First-principles data

* B17H17S2 (space group P-1): r²SCAN+rVV10 ΔE_hull 43 meV per atom, cohesive energy Ec 4.36 eV/atom, mass per unit volume 1.29 g cm⁻³
* MoTe2/WTeSe van der Waals heterostructure: r²SCAN+rVV10 with HSE06 band edges (remark: this method failed a lab check: barrier for holes) valence band step from the top layer to the bottom layer -0.279 eV
* Ca4Rh7Sb6 (space group Im-3m): r2SCAN imaginary part of the dielectric constant due to interband transitions at 0.5 eV 45, imaginary part of the dielectric constant due to interband transitions at 0.75 eV 46, imaginary part of the dielectric constant due to interband transitions at 1 eV 30, imaginary part of the dielectric constant due to interband transitions at 1.25 eV 30, imaginary part of the dielectric constant due to interband transitions at 1.5 eV 27, imaginary part of the dielectric constant due to interband transitions at 2 eV 18
* MgZn2S2Se (space group Cm), neutral Mg vacancy, relative to the pure elements, supercell of 36 atoms: PBEsol formation energy 5.27 eV
* Ni5IrZn6 (space group Cmmm): r2SCAN unscreened free-carrier plasma energy ħω_p 4.98 eV, minimum unscreened plasma energy over polarizations 4.79 eV, position of the lowest plasmon resonance 14.22 eV, localized surface plasmon resonance quality factor −ε1/ε2 at 633 nm 0.35, percentage of solar radiation absorbed by an opaque slab 38 %, visible light transmittance of a 10 nm film 29 %
* VFe3Al2 (space group Cmmm): r2SCAN plasma frequency 1.82 eV, root mean square (RMS) electron velocity on the Fermi surface 1.56 ×10⁵ m/s, ρ0 × λ 26.4 ×10⁻¹⁶ Ω m², lowest free-carrier plasma energy 1.05 eV, plasma frequency along the direction where it is highest 2.13 eV, resistivity scaling figure of merit ρλ for the best axis 20.4 ×10⁻¹⁶ Ω m²
* KSeH (space group R3m): HSE06 theoretical Eg (direct) 3.79 eV, theoretical band-gap energy (incl. SOC) 3.65 eV, theoretical smallest direct gap including spin–orbit coupling (SOC) 3.65 eV
* Rb2K2Sb2O5 (space group Cm), 121Sb Mössbauer spectrum: r2SCAN ⟨δ⟩ relative to InSb 0.54 mm/s
* Cs2KCoCl6 (space group Immm): r²SCAN+U+rVV10 shifted to the HSE06 gap RI (long-wavelength limit) 1.79, high-frequency dielectric constant 3.20, n at 589 nm 1.91, direct absorption onset at α = 1 μm⁻¹ 2.38 eV, theoretical E_onset − Eg 0.10 eV, direct absorption onset at α = 10 μm⁻¹ 2.74 eV
* CaScZn2 (space group P4/mmm): r2SCAN imaginary part of the dielectric constant due to interband transitions at 0.5 eV 37, imaginary part of the dielectric constant due to interband transitions at 0.75 eV 25, imaginary part of the dielectric constant due to interband transitions at 1 eV 16, imaginary part of the dielectric constant due to interband transitions at 1.25 eV 7.4, imaginary part of the dielectric constant due to interband transitions at 1.5 eV 8.5, imaginary part of the dielectric constant due to interband transitions at 2 eV 11
* CeIn3 (space group Pm-3m): revPBE+D3 (remark: in its own antiferromagnetic order) net spin moment 0.00 μB/atom
* Cs3KCu2F9 (space group P-3m1): r2SCAN net spin moment 0.00 μB/atom